Simulation summary

When Zr5MoRu4 in P4/mmm is calculated with DFT-r2SCAN, the resistivity times mean free path along worst axis is 28.2 ×10⁻¹⁶ Ω m².

We ran DFT-r2SCAN on Mg8Cu2Al4Si7 in Pm and found that its resistivity times mean free path along worst axis is 78.3 ×10⁻¹⁶ Ω m².

When Sc6MgTe2 in P-62m is calculated with DFT-r2SCAN, the resistivity times mean free path along worst axis is 50.7 ×10⁻¹⁶ Ω m² and the spin polarisation of current is 9 %.

When LaNi3B in Imma is calculated with DFT-r2SCAN, the resistivity times mean free path along worst axis is 34.5 ×10⁻¹⁶ Ω m².

We ran DFT-r2SCAN on La4NiSn2 in P21/m and found that its resistivity times mean free path along worst axis is 61.3 ×10⁻¹⁶ Ω m².

When La6Ge2Bi3Te in C2/m is calculated with r2SCAN+rVV10, the resistivity times mean free path along worst axis is 49.2 ×10⁻¹⁶ Ω m².

We ran DFT-r2SCAN on BaLa2Ir in R-3m and found that its resistivity times mean free path along worst axis is 48.8 ×10⁻¹⁶ Ω m².

We ran DFT-r2SCAN on Zn4Ga9Al11 in Cmmm and found that its resistivity times mean free path along worst axis is 10.9 ×10⁻¹⁶ Ω m².

We ran DFT-r2SCAN on ZrFe5B2 in Immm and found that its resistivity times mean free path along worst axis is 19.4 ×10⁻¹⁶ Ω m² and its spin polarisation of current is 17 %.

When SrMg2Ge2 in I4/mmm is calculated with DFT-r2SCAN, the resistivity times mean free path along worst axis is 39.3 ×10⁻¹⁶ Ω m².

We ran DFT-r2SCAN on Ta5Mn in P4/mmm and found that its resistivity times mean free path along worst axis is 17.0 ×10⁻¹⁶ Ω m².

We ran DFT-r2SCAN on Y4Ir2In5 in P2/m and found that its resistivity times mean free path along worst axis is 24.2 ×10⁻¹⁶ Ω m².